Simulation summary

Cd4STe3 (P-43m) by LDA → CBM effective mass 0.05 m_0